Ca3 Sn13 [Amm2] by r2SCAN -> DOS at the Fermi level (SOC included) 0.40 per eV per atom